Calculated properties

GAM gives Fe<sub>3</sub>B<sub>4</sub> (Immm) (remark: other calculations of this phase find no net moment) a net moment per formula unit of 4.72 μB.